{"formula": "Mn3KCs2F12(111)", "sg": "C2/c, monoclinic", "case": "top layer CsF (out of CsF2), then F, CsF (out of CsF2) and F, from the bulk band edges", "xc": "HSE06", "surface electron affinity (EA) [eV]": 3.58}